Simulation summary

With r²SCAN, we obtain for Rb4H3I (Pm-3m) (remark: doubtful: the cell and its end members may not have kept one structure) a ΔE_mix vs. Fm-3m RbI and Fm-3m RbH of 124.2 meV atom⁻¹.